Computed values

compound  space group  method  result
K2CeAg2Se4  C2/m  r2SCAN+rVV10  mean Bader charge on potassium atoms 0.81 e; mean Bader charge on silver atoms 0.21 e; mean Bader charge on cerium atoms 1.83 e; mean Bader charge on selenium atoms -0.97 e
BaGaAl  P4/nmm  r²SCAN  DOS at the Fermi level 0.16 per eV per atom